Computed values

ZrIr3 (100) [Pm-3m] on top of InGa3N4 (010) [Cm] [wurtzite (11-20)] was studied in r2SCAN+rVV10 (remark: this method failed a lab check: work of separation), where its work of separation equals 3.95 J/m^2.
Within r2SCAN+rVV10, WC (10-10) [P-6m2] on top of Y2SiO5 (10-1) [C2/c] (remark: this method failed a lab check: work of separation) is found to have a work of separation of 0.94 J/m^2.
BaAg2 (011) [Imma] on top of W (100) [Im-3m], coincidence cell 3 was studied in r2SCAN+rVV10, where its work of separation equals 2.26 J/m^2, its shortest interatomic distance across the interface equals 2.77 angstrom and its work function of BaAg2 minus that of W equals -2.05 eV.
NbRh3 (100) [Pm-3m] on top of Ti3AlC (100) [Pm-3m] was studied in r2SCAN+rVV10, where its work of separation equals 4.76 J/m^2, its shortest interatomic distance across the interface equals 2.05 angstrom and its work function of NbRh3 minus that of Ti3AlC equals 0.259 eV.
TaSb2 (20-1) [C2/m] on top of Sb2Te (0001) [P-3m1] was studied in r2SCAN+rVV10, where its work of separation equals 0.485 J/m^2, its shortest interatomic distance across the interface equals 3.08 angstrom and its work function of TaSb2 minus that of Sb2Te equals 0.529 eV.
Within r2SCAN+rVV10, GeSb2Te4 (0001) [R-3m] on top of Rb2S3 (110) [Cmc2_1] is found to have a work of separation of 0.22 J/m^2, a shortest interatomic distance across the interface of 3.41 angstrom and an interface dipole of 0.86 eV.
YSi2 (10-10) [P6/mmm] on top of Sb2Se3 (100) [Pnma] was studied in r2SCAN+rVV10 (remark: this method failed a lab check: work of separation), where its work of separation equals 0.444 J/m^2.
the Na2O (110)/Au (111) interface was studied in r2SCAN+rVV10 (remark: this method failed a lab check: a work of adhesion's change between two substrates), where its work of separation equals 1.05 J/m^2, its effective work of adhesion min(W_sep, 2γ_metal) equals 1.05 J/m^2 and its Young contact angle θY equals 98 degrees.
Within r2SCAN+rVV10, Sr3BiN (110) [Pm-3m] on top of KCl (100) [Fm-3m] is found to have a work of separation of 0.384 J/m^2, a shortest interatomic distance across the interface of 2.86 angstrom and an interface dipole of 0.349 eV.
P-3m1 Ti2O(0001) on P-62m TaN(10-10) was studied in r2SCAN+rVV10, where its work of separation equals 6.25 J/m^2, its shortest interatomic distance across the interface equals 2.10 angstrom and its work function of Ti2O minus that of TaN equals -0.00331 eV.
Cr (110) [Im-3m] on top of ZnTiO3 (10-14) [R-3] was studied in r2SCAN+rVV10 (remark: this method failed a lab check: work of separation), where its work of separation equals 2.24 J/m^2.
Within r2SCAN+rVV10, Pt2Te3 (0001) [R-3m] on top of Ir (110) [Fm-3m], coincidence cell 3 is found to have a work of separation of 2.22 J/m^2, a shortest interatomic distance across the interface of 2.48 angstrom and a work function of Pt2Te3 minus that of Ir of -0.460 eV.
Within r2SCAN+rVV10, R-3m PdCoO2(0001) on Pm-3m FeNi3(111) is found to have a work of separation of 4.86 J/m^2, a shortest interatomic distance across the interface of 2.34 angstrom and a work function of PdCoO2 minus that of FeNi3 of -0.755 eV.
Within r2SCAN+rVV10, CuTe (001) [Pmmn] on top of GeS (100) [Pnma] (remark: this method failed a lab check: work of separation) is found to have a work of separation of 0.33 J/m^2.
Within r2SCAN+rVV10, the Zr-terminated ZrB2 (0001)/Pb (001) interface is found to have a work of separation of 2.42 J/m^2, an effective work of adhesion min(W_sep, 2γ_metal) of 0.93 J/m^2, a Young contact angle θY of 0 degrees and a metal–substrate distance of 2.53 angstrom.
Within r2SCAN+rVV10, InGaAs2 (001) [P-4m2] [zincblende (100)] on top of PbZrO3 (001) [Pbam] is found to have a work of separation of 1.21 J/m^2, a shortest interatomic distance across the interface of 1.88 angstrom and an interface dipole of 1.01 eV.
Within r2SCAN+rVV10, Pt (110) [Fm-3m] on top of MgAl2O4 (110) [Fd-3m] (remark: this method failed a lab check: work of separation) is found to have a work of separation of 1.39 J/m^2.
Ni2Ge (001) [Pnma] on top of LiC (101) [Immm] was studied in r2SCAN+rVV10 (remark: this method failed a lab check: work of separation), where its work of separation equals 1.75 J/m^2.
the Mo2N (001)/Cr (110) interface was studied in r2SCAN+rVV10 (remark: this method failed its lab check), where its work of separation equals 3.73 J/m^2, its effective work of adhesion min(W_sep, 2γ_metal) equals 3.73 J/m^2 and its Young contact angle θY equals 79 degrees.
Within r2SCAN+rVV10, Tc (10-11) [P6_3/mmc] on top of LiZnN (110) [F-43m] (remark: this method failed a lab check: work of separation) is found to have a work of separation of 3.12 J/m^2.
Within r2SCAN+rVV10, TaMoN (001) [P4/nmm] on top of TaN (100) [Fm-3m], coincidence cell 2 is found to have a work of separation of 1.65 J/m^2, a shortest interatomic distance across the interface of 2.02 angstrom and a work function of TaMoN minus that of TaN of -0.400 eV.
Within r2SCAN+rVV10, As2Te3 (100) [C2/m] on top of Ba4Ta2O9 (0001) [P6_3/m] is found to have a work of separation of 0.47 J/m^2, a shortest interatomic distance across the interface of 2.64 angstrom and an interface dipole of 1.86 eV.
Within r2SCAN+rVV10, P6/mmm TaB2(10-12) on P63/mmc AuSn(10-11) is found to have a work of separation of 2.87 J/m^2 and a shortest interatomic distance across the interface of 2.16 angstrom.
In (001) [I4/mmm] on top of Nb2Se (100) [C2/m], coincidence cell 3 was studied in r2SCAN+rVV10, where its work of separation equals 1.37 J/m^2, its shortest interatomic distance across the interface equals 2.87 angstrom and its work function of In minus that of Nb2Se equals 0.0350 eV.
Within r2SCAN+rVV10, Fddd Sc2Se3(001) on Fd-3m Bi2Sn2O7(110) is found to have a work of separation of 0.75 J/m^2, a shortest interatomic distance across the interface of 1.99 angstrom and an interface dipole of 0.50 eV.
Within r2SCAN+rVV10, Li (110) [Im-3m] on top of Nb2C (201) [Pnma], coincidence cell 4 is found to have a work of separation of 2.19 J/m^2, a shortest interatomic distance across the interface of 2.07 angstrom and a work function of Li minus that of Nb2C of -0.681 eV.
NdZn (110) [Pm-3m] on top of Zr3GeO8 (001) [I-42m], coincidence cell 2 was studied in r2SCAN+rVV10 (remark: this method failed a lab check: work of separation), where its work of separation equals 2.27 J/m^2.
Within r2SCAN+rVV10, P213 RuSi(110) on F-43m GaP(110) is found to have a work of separation of 1.89 J/m^2, a shortest interatomic distance across the interface of 2.29 angstrom and an interface dipole of 0.749 eV.
Within r2SCAN+rVV10, TiTc (100) [Pm-3m] on top of Cu (111) [Fm-3m], coincidence cell 3 is found to have a work of separation of 3.78 J/m^2, a shortest interatomic distance across the interface of 2.54 angstrom and a work function of TiTc minus that of Cu of -0.609 eV.
Within r2SCAN+rVV10, Pb (111) [Fm-3m] on top of InS (101) [Pnnm] (remark: this method failed a lab check: work of separation) is found to have a work of separation of 0.669 J/m^2.
SiC (110) [F-43m] on top of YNiBi (110) [F-43m] was studied in r2SCAN+rVV10, where its work of separation equals 2.52 J/m^2, its shortest interatomic distance across the interface equals 2.00 angstrom and its interface dipole equals 1.28 eV.
CaTiSiO5 (100) [P2_1/c] on top of BaPdS2 (010) [Cmcm] was studied in r2SCAN+rVV10, where its work of separation equals 0.53 J/m^2, its shortest interatomic distance across the interface equals 2.72 angstrom and its interface dipole equals 0.66 eV.